DFT results

orthorhombic perovskite NbO$_{3}$Rb / MACE-MPA-0 (machine-learned potential) / cell volume: 145.9 Å³ / number of atoms in the cell: 10
intermetallic Ir$_{4}$NiCu [P3m1, no. 156] / DFT-r2SCAN / cell volume (6 atoms): 80.66 Å³